Calculated properties

V6CS2 in C2/m, neutral V vacancy, site 4i at 0.35 0 0.57, V-rich | DFT (r2SCAN) | defect formation energy: 1.65 eV
ThAsS in P4/nmm, neutral C interstitial, 24-atom cell, from the pure elements | hybrid DFT (HSE06) (remark: doubtful: it includes the strain energy of another functional's geometry) | defect formation energy: 2.85 eV
Pt9AgCu2 in P4/mmm, neutral Pt vacancy (site 4 of 4), 48-atom cell, from the pure elements | DFT (r2SCAN) | defect formation energy: 1.24 eV
Co$_{2}$NiPdTe$_{6}$ in R3, Pd$_\text{Co}$[0] center (next to 1 Pd and 6 Te), 30-atom cell, chemical potentials of the pure elements | DFT (PBEsol) | defect formation energy: -0.35 eV
LiFePb2O6 in R3, neutral Li-on-Pb antisite (site 1 of 2), 40-atom cell, from the pure elements | hybrid DFT (HSE06) (remark: doubtful: it includes the strain energy of another functional's geometry) | defect formation energy: 4.10 eV
AgIn$_{5}$La in P4/mmm, La$_\text{Ag}$[0] center, 28-atom cell, chemical potentials of the pure elements | MACE-MPA-0 (machine-learned potential) | defect formation energy: 1.60 eV
ordered CsI$_{0.25}$Cl$_{0.75}$ in Cmmm, Va$_\text{Cl}$[0] center, Wyckoff 4e, x = 0.25, y = 0.25, z = 0, chlorine-rich growth conditions | r2SCAN+rVV10 | defect formation energy: 4.73 eV
CGaHf$_{3}$ in Cmcm, Hf$_\text{i}$[0] center, 30-atom cell, chemical potentials of the pure elements | DFT (PBEsol) | defect formation energy: 5.33 eV
Pd$_{4}$Ti$_{4}$Zn in I4/mmm, Va$_\text{Pd}$[0] center, 27-atom cell, chemical potentials of the pure elements | DFT (LDA) (remark: doubtful: it includes the strain energy of another functional's geometry) | defect formation energy: 2.69 eV
As$_{2}$CdPb in I-42d, Va$_\text{Cd}$[0] center, 32-atom cell, chemical potentials of the pure elements | DFT (r2SCAN) | defect formation energy: 2.38 eV
AuSiY in P-6m2, Si$_\text{Au}$[0] center, 36-atom cell, chemical potentials of the pure elements | r2SCAN+SOC | defect formation energy: 0.64 eV
C$_{2}$SiTa$_{4}$ in Cmcm, Va$_\text{Ta}$[0] center (4-fold site), 42-atom cell, chemical potentials of the pure elements | DFT (PBEsol) | defect formation energy: 4.05 eV